Computed values

1. Mg2GaSbN4 (Pc): DFT (r2SCAN) mass density 4.77 g/cm³, atomisation energy per atom 4.06 eV per atom
2. a-Ni54Zr19N27 (at.%): DFT (r2SCAN) (remark: a learned potential made the glass; the alloy has partly unmixed) ρ 7.42 g/cm³
3. Hg2ZnO3 (Cmc21): DFT (r2SCAN) mass density 9.26 g/cm³, decomposition energy (negative if stable) 115 meV/atom, atomisation energy per atom 2.52 eV per atom, D(EF) 0.02 per eV per atom
4. Ba3Sn2P4 (P21/c): r2SCAN+rVV10 mass density 4.63 g/cm³, decomposition energy (negative if stable) -35 meV/atom, atomisation energy per atom 4.05 eV per atom